| compound | space group | method | result |
|---|---|---|---|
| LuNiGe2 | Cmcm | r2SCAN meta-GGA | share of sunlight that a flat surface absorbs 44 %; plasmonic quality −ε1/ε2 at 633 nm 0.00; reflectance at 633 nm 49 %; transmittance of daylight through a film 10 nm thick 27 %; contrast of the reflectance between polarisations at 633 nm 14 points; mean ε2 of the transitions between bands from 800 to 2500 nm 30.9 |
| tetragonal Al8Ca3Li | P-4m2, #115 | r2SCAN meta-GGA | share of sunlight that a flat surface absorbs 32 %; plasmonic quality −ε1/ε2 at 633 nm 0.56; reflectance at 633 nm 62 %; transmittance of daylight through a film 10 nm thick 30 %; contrast of the reflectance between polarisations at 633 nm 1 points; ratio of the second-greatest to the greatest of the three principal plasma energies 1 |
| tetragonal AlInPt | P4/nmm, #129 | r2SCAN meta-GGA | share of sunlight that a flat surface absorbs 23 %; plasmonic quality −ε1/ε2 at 633 nm 2.64; reflectance at 633 nm 84 %; transmittance of daylight through a film 10 nm thick 52 %; contrast of the reflectance between polarisations at 633 nm 4 points; ratio of the second-greatest to the greatest of the three principal plasma energies 1 |
| α-MoB2 | - | r2SCAN meta-GGA | share of sunlight that a flat surface absorbs 22 %; plasmonic quality −ε1/ε2 at 450 nm 0.92; reflectance at 450 nm 69 %; contrast of the reflectance between polarisations at 450 nm 0 points |